DFT results

Compound	Space group	Theory	Vibrational entropy (50 K) [J/(mol K)]	Vibrational entropy (100 K) [J/(mol K)]	Vibrational entropy (200 K) [J/(mol K)]	Vibrational entropy (298 K) [J/(mol K)]	Vibrational entropy (600 K) [J/(mol K)]	Vibrational entropy (1000 K) [J/(mol K)]
trigonal GaSiPS	P3m1	r²SCAN+rVV10	8.0	27.2	66.0	97.2	160.8	210.4
monoclinic SrFe(PO4)F2	P21/c	r²SCAN+U	13.5	48.6	120.6	180.0	309.6	416.7
CrMo2Se2S4	R3m	r²SCAN+rVV10	14.4	54.0	143.1	216.0	360.9	472.5
hexagonal CsLuS2	P63/mmc	r²SCAN+rVV10	21.6	56.8	110.8	147.2	214.8	265.2
β-Li3BN2	-	r2SCAN meta-GGA	1.8	12.6	47.4	82.2	163.8	233.4
Sc2Al	P63/mmc	r2SCAN meta-GGA	6.0	25.8	63.0	89.7	139.8	177.6
triclinic Bi4V2O11	P-1	r2SCAN meta-GGA	61	156	320	445	706	911
tetragonal Sr6(BP4O16)(PO4)	I-4c2	r2SCAN meta-GGA	58	192	432	627	1059	1430